First-principles data

cubic LaYMg4 (F-43m) | r2SCAN | La 5d PDOS at EF (states/eV/La atom): 1.64 | La 4f PDOS at EF (states/eV/La atom): 0.19 | Y 4d PDOS at EF (states/eV/Y atom): 2.11
trigonal AcGaNpO6 (P312) | r2SCAN | shortest Ga–O bond length: 2.00 Å | shortest Np–O bond length: 2.07 Å | shortest Ac–O bond length: 2.53 Å
Y5Ag4Al (P4/mmm) | r2SCAN | avg. Bader charge (Y): 1.55 e | avg. Bader charge (Ag): -1.57 e | avg. Bader charge (Al): -1.46 e
orthorhombic Sc2ZrCoCu2Al3 (Amm2) | HISS | calculated E_gap: 0.00 eV
tetragonal YRh2Al2 (I4/mmm) | PBEsol | E_f: -0.83 eV per atom
orthorhombic Rb2PdSe2 (Immm), absolute temperature 300 K | r2SCAN+rVV10 | lattice thermal conductivity (κl) along [100]: 4.3 W/mK | κL,b: 1.6 W/mK | lattice thermal conductivity along [001]: 1.6 W/mK
Cu2ZnGeS4(110)/In4Sn3O12(001) | r2SCAN+rVV10 with HSE06 band edges | valence-band offset (film minus the substrate): 2.31 eV | conduction-band offset (film minus the substrate): 1.19 eV
Rb3LaCl6 (R-3) | r2SCAN+rVV10 | main component Vzz of the EFG tensor at La: -1.64 ×10²¹ V/m² | ηQ(La): 0.00 | magnitude of e²qQ/h at the La site: 8.19 MHz | highest zero-field quadrupole resonance frequency of the La nuclei: 1.76 MHz | main component Vzz of the EFG tensor at Cl: 1.64 ×10²¹ V/m² | ηQ(Cl): 0.39